Calculated properties

crystal  space group  theory  result
Rb₂Na₂HgAs₂  R3̄m  DFT-LDA  unit cell volume (hexagonal axes, Z = 3) 686.5 Å³
LaAlSeS  Pm  AM05  cell volume V (8 atoms) 177.3 Å³; volume per atom 22.16 Å³
InLiS  R3̄m  r²SCAN  volume of the conventional unit cell (hexagonal axes) 854.9 Å³; number of formula units Z 12
ZnMgSe₂  Pmc2₁  r²SCAN  unit cell volume 195.7 Å³; number of formula units Z 2
MgMn₅Cr(PO₄)₆  P1  r2SCAN+U  unit cell volume 438.1 Å³; number of atoms in the cell 37; volume per atom 11.84 Å³
TlNb₄O₅F  P4/mmm  r²SCAN  volume of the unit cell 147.9 Å³; number of atoms in the cell 11
Hf2IrAl8  P4/mmm  HSE  cell volume 185.7 Å³; number of atoms in the cell 11
ordered Hf₀.₅Zr₀.₅Pt₂Al  P6̄m2  r²SCAN  volume of the unit cell 136.3 Å³; number of atoms in the cell 8
RuAl₅  P4/mmm  MACE-MPA-0 (machine-learned potential)  conventional cell volume (6 atoms) 94.12 Å³
Ni2FeO4  Cmmm  r²SCAN  cell volume 138.5 Å³; number of formula units Z 2
Nb₂RuMo₂  I4/mmm  LAK  unit cell volume 168.6 Å³; number of formula units Z 2
Pd₂AuH₂  I4/mmm  r²SCAN  conventional cell volume 108.1 Å³; number of atoms in the cell 10
Ca3MnNi8  R3m  r²SCAN  cell volume V (hexagonal axes, 36 atoms) 514.8 Å³
face-centered cubic iridium  -  SCAN  volume of the conventional unit cell (4 atoms) 55.09 Å³
K₂Li₂ZrSe₄  C222  r²SCAN  unit cell volume (18 atoms) 518.0 Å³
PdTi₃Se₆  R3̄  r²SCAN  unit cell volume (hexagonal axes) 621.6 Å³; number of atoms in the cell 30